Formula  Space group  Method  Result
In3Pd3Ni4  P2/m, #10  DFT (PBEsol)  cell volume V 155.7 Å³; number of atoms in the cell 10
AlFeCrV  F-43m, #216  r2SCAN meta-GGA  unit cell volume 199.2 Å³; number of atoms in the cell 16